ordered BaTa2Se1.5S2.5 (Pm, monoclinic) was studied in r2SCAN+rVV10, where its density equals 7.29 g/cm³, its energy above competing phases equals 29 meV/atom and its cohesive energy equals 5.89 eV/atom.
Within r2SCAN+rVV10, GaInS3 (Cmc21, orthorhombic) is found to have an energy above hull of 0.0 meV/atom, a cohesive energy of 3.78 eV/atom and a density of 4.18 g/cm³.
ordered RbMg0.5Zn0.5P (Ibam, orthorhombic) was studied in r2SCAN+rVV10 shifted to the HSE06 gap, where its refractive index at long wavelengths equals 2.55, its electronic permittivity equals 6.52, its refractive index at 589 nm equals 2.85, its birefringence at long wavelengths equals 0.127, its birefringence at 589 nm equals 0.218 and its onset of direct absorption at 1 per μm equals 2.33 eV.
TaCsO3 (P21/c, monoclinic) was studied in HSE06, where its volume equals 19 Å³/atom.